First-principles data

HSE06 gives Ta2Sn2S7Se (P3m1, No. 156) (strained +3% in shear between [11-20] and [1-100]) a theoretical E_g of 0.0 eV.